Crystal; Symmetry; Theory; Minimum waveguide pitch (two guides, λ = 1550 nm) [nm]
AgBSe₂; Cc, no. 9; MPB, on r²SCAN+rVV10 with the gap of HSE06; 1303